DFT results

formula  space group  functional  result
Cm2SeCl4  C2/c  r2SCAN+rVV10  n-type DOS effective mass 33 m0; conduction-band effective DOS at 300 K 4.9e+21 cm^-3; energy separation to the next conduction band of the same spin 0.00 eV; m$_{h}$* 2.0 m0; hole density-of-states effective mass 6.1 m0; valence band effective density of states N$_{v}$ at 300 K 3.8e+20 cm^-3
Br$_{4}$CaCsCu  P2$_{1}$/m  r2SCAN+rVV10  n-type DOS effective mass 0.35 m0; conduction-band effective DOS at 300 K 5.3e+18 cm^-3; energy separation to the next conduction band 0.83 eV; m$_{h}$* 3.1 m0; hole density-of-states effective mass 4.8 m0; valence band effective density of states N$_{v}$ at 300 K 2.7e+20 cm^-3
La$_{2}$NbO$_{6}$Rb  C2/m  r2SCAN  n-type DOS effective mass 4.4 m0; conduction-band effective DOS at 300 K 2.3e+20 cm^-3; energy separation to the next conduction band 0.16 eV; m$_{h}$* 7.0 m0; hole density-of-states effective mass 14 m0; valence band effective density of states N$_{v}$ at 300 K 1.3e+21 cm^-3
Cl$_{6}$MnPbTl  P1  r2SCAN+U+rVV10  n-type DOS effective mass 3.6 m0; conduction-band effective DOS at 300 K 1.7e+20 cm^-3; energy separation to the next conduction band of the same spin 3.13 eV; exchange splitting between the conduction band minima of the two spin channels 2.40 eV; m$_{h}$* 4.7 m0; hole density-of-states effective mass 6.9 m0
Fe2OF3  Cm  r2SCAN+U  n-type DOS effective mass 38 m0; conduction-band effective DOS at 300 K 5.8e+21 cm^-3; energy separation to the next conduction band of the same spin 0.08 eV; exchange splitting between the conduction band minima of the two spin channels 0.02 eV; hole density-of-states effective mass 23 m0; valence band effective density of states N$_{v}$ at 300 K 2.7e+21 cm^-3
C$_{8}$H$_{24}$As$_{6}$BiN$_{2}$RbS$_{12}$  R-3  r2SCAN+rVV10  n-type DOS effective mass 0.84 m0; conduction-band effective DOS at 300 K 1.9e+19 cm^-3; energy separation to the next conduction band 0.38 eV; m$_{h}$* 5.5 m0; hole density-of-states effective mass 9.7 m0; valence band effective density of states N$_{v}$ at 300 K 7.6e+20 cm^-3
Cs6Bi4O9  P-1  r2SCAN  n-type DOS effective mass 3.6 m0; conduction-band effective DOS at 300 K 1.7e+20 cm^-3; energy separation to the next conduction band 0.48 eV; m$_{h}$* 24 m0; hole density-of-states effective mass 9.3 m0; valence band effective density of states N$_{v}$ at 300 K 7.1e+20 cm^-3
In$_{2}$MoO$_{8}$U  Cmmm  r2SCAN+U  n-type DOS effective mass 20 m0; conduction-band effective DOS at 300 K 2.3e+21 cm^-3; energy separation to the next conduction band of the same spin 0.07 eV; m$_{h}$* 5.7 m0; hole density-of-states effective mass 4.7 m0; valence band effective density of states N$_{v}$ at 300 K 2.6e+20 cm^-3
FeLiO$_{6}$Sr$_{3}$  R-3c  r2SCAN+U  n-type DOS effective mass 11 m0; conduction-band effective DOS at 300 K 9.2e+20 cm^-3; energy separation to the next conduction band of the same spin 0.00 eV; m$_{h}$* 3.1 m0; hole density-of-states effective mass 6.7 m0; valence band effective density of states N$_{v}$ at 300 K 4.4e+20 cm^-3
Bi$_{2}$CaO$_{5}$  C2/c  r2SCAN  n-type DOS effective mass 2.2 m0; conduction-band effective DOS at 300 K 8e+19 cm^-3; energy separation to the next conduction band 0.05 eV; m$_{h}$* 2.4 m0; hole density-of-states effective mass 2.7 m0; valence band effective density of states N$_{v}$ at 300 K 1.1e+20 cm^-3
Ba$_{2}$Cu$_{2}$PaSe$_{5}$  C2/m  r2SCAN+rVV10  n-type DOS effective mass 0.66 m0; conduction-band effective DOS at 300 K 1.3e+19 cm^-3; energy separation to the next conduction band of the same spin 0.45 eV; m$_{h}$* 28 m0; hole density-of-states effective mass 18 m0; valence band effective density of states N$_{v}$ at 300 K 1.9e+21 cm^-3
Na$_{7}$O$_{24}$P$_{7}$Y$_{2}$  P2/c  r2SCAN  n-type DOS effective mass 0.57 m0; conduction-band effective DOS at 300 K 1.1e+19 cm^-3; energy separation to the next conduction band 0.46 eV; m$_{h}$* 17 m0; hole density-of-states effective mass 9.6 m0; valence band effective density of states N$_{v}$ at 300 K 7.5e+20 cm^-3
C$_{11}$H$_{15}$N$_{5}$O$_{3}$S  P2$_{1}$  r2SCAN+rVV10  n-type DOS effective mass 9.4 m0; conduction-band effective DOS at 300 K 7.2e+20 cm^-3; energy separation to the next conduction band 0.00 eV; m$_{h}$* 16 m0; hole density-of-states effective mass 10 m0; valence band effective density of states N$_{v}$ at 300 K 7.9e+20 cm^-3
BeF$_{4}$V  Cmcm  r2SCAN+U  n-type DOS effective mass 3.0 m0; conduction-band effective DOS at 300 K 1.3e+20 cm^-3; energy separation to the next conduction band of the same spin 0.00 eV; m$_{h}$* 43 m0; hole density-of-states effective mass 22 m0; valence band effective density of states N$_{v}$ at 300 K 2.7e+21 cm^-3
C$_{2}$H$_{14}$Cl$_{2}$CuN$_{10}$O$_{14}$  P-1  r2SCAN+rVV10  n-type DOS effective mass 16 m0; conduction-band effective DOS at 300 K 1.6e+21 cm^-3; energy separation to the next conduction band of the same spin 1.11 eV; exchange splitting between the conduction band minima of the two spin channels 1.12 eV; hole density-of-states effective mass 14 m0; valence band effective density of states N$_{v}$ at 300 K 1.3e+21 cm^-3
Co$_{2}$O$_{8}$P$_{2}$Ra  R-3  r2SCAN+U  n-type DOS effective mass 3.9 m0; conduction-band effective DOS at 300 K 2e+20 cm^-3; energy separation to the next conduction band of the same spin 0.35 eV; exchange splitting between the conduction band minima of the two spin channels 1.56 eV; m$_{h}$* 7.4 m0; hole density-of-states effective mass 9.0 m0
C$_{9}$H$_{18}$N$_{2}$O$_{3}$S  P-1  r2SCAN+rVV10  n-type DOS effective mass 3.2 m0; conduction-band effective DOS at 300 K 1.4e+20 cm^-3; energy separation to the next conduction band 0.17 eV; m$_{h}$* 37 m0; hole density-of-states effective mass 19 m0; valence band effective density of states N$_{v}$ at 300 K 2.1e+21 cm^-3
CaSe$_{3}$Sn$_{2}$  P-3m1  r2SCAN+rVV10  n-type DOS effective mass 0.20 m0; conduction-band effective DOS at 300 K 2.3e+18 cm^-3; energy separation to the next conduction band 0.99 eV; m$_{h}$* 0.19 m0; hole density-of-states effective mass 0.18 m0; valence band effective density of states N$_{v}$ at 300 K 1.9e+18 cm^-3
Ca3Cu2Zn2As4  P-3m1  r2SCAN  n-type DOS effective mass 0.53 m0; conduction-band effective DOS at 300 K 9.6e+18 cm^-3; energy separation to the next conduction band 0.15 eV; m$_{h}$* 0.24 m0; hole density-of-states effective mass 0.55 m0; valence band effective density of states N$_{v}$ at 300 K 1e+19 cm^-3
Ba2ScHO3  P4/nmm  r2SCAN  n-type DOS effective mass 0.92 m0; conduction-band effective DOS at 300 K 2.2e+19 cm^-3; energy separation to the next conduction band 0.59 eV; m$_{h}$* 2.6 m0; hole density-of-states effective mass 5.9 m0; valence band effective density of states N$_{v}$ at 300 K 3.6e+20 cm^-3
K$_{2}$(HCO$_{3}$)F·H$_{2}$O  P2$_{1}$/m  r2SCAN  n-type DOS effective mass 0.61 m0; conduction-band effective DOS at 300 K 1.2e+19 cm^-3; energy separation to the next conduction band 1.05 eV; m$_{h}$* 15 m0; hole density-of-states effective mass 24 m0; valence band effective density of states N$_{v}$ at 300 K 2.9e+21 cm^-3
BiKYb  P4/nmm  r2SCAN+rVV10  n-type DOS effective mass 0.98 m0; conduction-band effective DOS at 300 K 2.4e+19 cm^-3; energy separation to the next conduction band 0.00 eV; valence-band separation E$_{v1}$ − E$_{v2}$ 0.00 eV
CsNbO$_{4}$Sr  P2$_{1}$/m  r2SCAN  n-type DOS effective mass 0.60 m0; conduction-band effective DOS at 300 K 1.2e+19 cm^-3; energy separation to the next conduction band 0.69 eV; m$_{h}$* 4.9 m0; hole density-of-states effective mass 10 m0; valence band effective density of states N$_{v}$ at 300 K 8.2e+20 cm^-3
NaSe$_{8}$V$_{5}$  Cm  r2SCAN  n-type DOS effective mass 1.7 m0; conduction-band effective DOS at 300 K 5.7e+19 cm^-3; energy separation to the next conduction band of the same spin 0.11 eV; exchange splitting between the conduction band minima of the two spin channels 0.47 eV; m$_{h}$* 5.5 m0; hole density-of-states effective mass 4.0 m0
BiCs$_{4}$Rb$_{2}$Sb  P-6m2  r2SCAN+rVV10  n-type DOS effective mass 0.18 m0; conduction-band effective DOS at 300 K 1.9e+18 cm^-3; energy separation to the next conduction band 1.63 eV; m$_{h}$* 1.8 m0; hole density-of-states effective mass 3.3 m0; valence band effective density of states N$_{v}$ at 300 K 1.5e+20 cm^-3
Ba$_{2}$MgSe$_{5}$Zr  Cmc2$_{1}$  r2SCAN+rVV10  n-type DOS effective mass 1.1 m0; conduction-band effective DOS at 300 K 2.7e+19 cm^-3; energy separation to the next conduction band 0.15 eV; m$_{h}$* 1.3 m0; hole density-of-states effective mass 1.3 m0; valence band effective density of states N$_{v}$ at 300 K 3.7e+19 cm^-3
Ba2HgTe2F2  P-4m2  r2SCAN+rVV10  n-type DOS effective mass 0.32 m0; conduction-band effective DOS at 300 K 4.5e+18 cm^-3; energy separation to the next conduction band 1.25 eV; m$_{h}$* 0.86 m0; hole density-of-states effective mass 2.8 m0; valence band effective density of states N$_{v}$ at 300 K 1.2e+20 cm^-3
Ba$_{2}$CoCu$_{2}$O$_{2}$S$_{2}$  I4/mmm  r2SCAN  n-type DOS effective mass 2.9 m0; conduction-band effective DOS at 300 K 1.3e+20 cm^-3; energy separation to the next conduction band of the same spin 0.19 eV; m$_{h}$* 1.5 m0; hole density-of-states effective mass 2.2 m0; valence band effective density of states N$_{v}$ at 300 K 8.1e+19 cm^-3
HfSe$_{4}$Sr$_{2}$  Pbam  r2SCAN+rVV10  n-type DOS effective mass 0.99 m0; conduction-band effective DOS at 300 K 2.5e+19 cm^-3; energy separation to the next conduction band 0.00 eV; m$_{h}$* 0.65 m0; hole density-of-states effective mass 0.64 m0; valence band effective density of states N$_{v}$ at 300 K 1.3e+19 cm^-3
C8H17B10NO  P21  r2SCAN+rVV10  n-type DOS effective mass 7.4 m0; conduction-band effective DOS at 300 K 5e+20 cm^-3; energy separation to the next conduction band 0.14 eV; m$_{h}$* 41 m0; hole density-of-states effective mass 14 m0; valence band effective density of states N$_{v}$ at 300 K 1.3e+21 cm^-3
F$_{2}$FeSn$_{2}$Te$_{2}$  P-4m2  r2SCAN  n-type DOS effective mass 0.77 m0; conduction-band effective DOS at 300 K 1.7e+19 cm^-3; energy separation to the next conduction band of the same spin 0.00 eV; m$_{h}$* 3.0 m0; hole density-of-states effective mass 7.3 m0; valence band effective density of states N$_{v}$ at 300 K 5e+20 cm^-3
C$_{10}$H$_{6}$B$_{2}$N$_{4}$F$_{4}$  C2/m  r2SCAN+rVV10  n-type DOS effective mass 4.8 m0; conduction-band effective DOS at 300 K 2.6e+20 cm^-3; energy separation to the next conduction band 0.40 eV; m$_{h}$* 3.2 m0; hole density-of-states effective mass 15 m0; valence band effective density of states N$_{v}$ at 300 K 1.4e+21 cm^-3